triclinic Ca₂AlTiSi₂O₉F (P1); r²SCAN; rms vibrational amplitude of Ti in the a direction at 298 K 0.063 Å; RMS atomic displacement (Ti, b axis, 298 K) 0.061 Å; rms displacement of Ti along c at 298 K 0.058 Å; rms vibrational amplitude of Si in the a direction at 298 K 0.057 Å; RMS atomic displacement (Si, b axis, 298 K) 0.055 Å; rms displacement of Si along c at 298 K 0.065 Å